Calculations on O₄TaV (F222) with r2SCAN+rVV10 (remark: not the ground state) yield a volume of the unit cell of 287.9 Å³ and a number of atoms in the cell of 24. Calculations on GeHg₂Se₄ (C2) with DFT (r2SCAN) yield a volume of the unit cell of 381.5 Å³ and a number of formula units Z of 2. With DFT (r2SCAN), we obtain for Ac2IrO6 (P21/c) a volume of the unit cell (Z = 2) of 284.4 Å³. With r2SCAN+D3(BJ), we obtain for BrCl₂IN₂ (P1̄) a volume of the unit cell of 354.7 Å³ and a number of atoms in the cell of 12. With r2SCAN+rVV10, we obtain for AsInSe₂Zn₂ (P3m1) a volume of the unit cell of 146.9 Å³, a number of formula units Z of 1 and a volume per atom of 24.49 Å³. With hybrid DFT (HSE06), we obtain for Ba₂IrPtSb₂ (P6̄m2) a volume of the unit cell (6 atoms) of 176.3 Å³. With EAM (force field), we obtain for Au₅Ni (P4/mmm) a volume of the unit cell (6 atoms) of 96.08 Å³. Calculations on Cr3Si-type AlNb₃ with DFT-PBE yield a volume of the unit cell (8 atoms) of 140.2 Å³ and a volume per atom of 17.52 Å³. With HSEsol, we obtain for Ag₂BaS₂ (I4/mmm) a volume of the unit cell of 218.4 Å³, a number of atoms in the cell of 10 and a volume per atom of 21.84 Å³. With DFT-PBEsol, we obtain for KO₃Ta (Cmmm) a volume of the unit cell (20 atoms) of 267.0 Å³. With rVV10, we obtain for SeTe₇Zr₄ (P3m1) a volume of the unit cell of 373.0 Å³ and a number of formula units Z of 1. Calculations on KO₇SbZn₄ (P6₃mc) with DFT (r2SCAN) yield a volume of the unit cell of 324.5 Å³ and a number of formula units Z of 2. With PET-OMat-S (machine-learned potential), we obtain for BaCu2Sb2 (P4/nmm) a volume of the unit cell of 239.6 Å³, a number of formula units Z of 2 and a volume per atom of 23.96 Å³. Calculations on C₆TaZr₅ (C2/m) with r2SCAN+rVV10 yield a volume of the unit cell of 302.9 Å³ and a number of atoms in the cell of 24. With TPSS, we obtain for MgRh₂Ta (P4/mmm) a volume of the unit cell (4 atoms) of 62.51 Å³. Calculations on O₆RbScSe₂ (P6₃mc) with DFT (r2SCAN) yield a volume of the unit cell of 335.8 Å³ and a number of atoms in the cell of 20.